Computed values

| crystal | symmetry | theory | result |
|---|---|---|---|
| YPd3Bi3 | C2/m | r²SCAN+rVV10 | cell volume V (Z = 4) 649.6 Å³ |
| Mn2PN4 | #227 | r2SCAN | cell volume V 484.4 Å³; number of atoms in the cell 56 |
| AlCu | #194 | MACE-MPA-0 (machine-learned potential) | cell volume V 62.33 Å³; number of atoms in the cell 4 |
| Cs2TeCl4Br2 | I4/mmm | PET-OMat-S+D3(BJ) (machine-learned potential) | cell volume V 608.9 Å³; number of atoms in the cell 18; volume per atom 33.83 Å³ |